First-principles data

orthorhombic Rh₅Ti (Cmmm), uniaxial strain ε = +2% along [001] by HISS → theoretical band gap Eg 0.0 eV
cubic ordered Cu₄Se₀.₅S₂.₅ (F-43m) by HSE06 → theoretical band gap Eg 0.0 eV
CsLiCl2 (C2/c), at 300 K by r2SCAN+rVV10 → lattice heat conductivity 0.51 W/(m·K), isotopically pure lattice thermal conductivity 0.52 W/(m·K), polycrystalline lattice thermal conductivity (100 nm grain size) 0.46 W/(m·K), phononic thermal diffusivity 0.39 mm²/s, volumetric heat capacity at constant volume 1.32 MJ/(m³ K), heat-capacity-weighted mean anharmonic linewidth relative to frequency (%) 7.5
ScZrPd2 (P4/mmm) by r2SCAN → C11 146 GPa, C12 112 GPa, C13 123 GPa, C33 172 GPa, C44 39.7 GPa, C66 42.0 GPa
cubic PbAu₅ (F-43m) by r2SCAN+rVV10 → volume 20 Å³ per atom
orthorhombic Ru₂Nb₂CN (Imm2) by PET-OMAD-S (machine-learned potential) (remark: without LO-TO splitting) → ω_max(Γ) 668 cm^-1
Mg2CdZnS4 (I-42m), interstitial H by r2SCAN with HSE06 band edges → charge-state transition level (+1/-1) referenced to the VBM 2.31 eV, charge-state transition level (+1/-1) under the CBM 1.15 eV
BiMnGeO5 (C2/c) by r2SCAN+U (remark: has imaginary modes; without LO-TO splitting) → ω_max(Γ) 798 cm^-1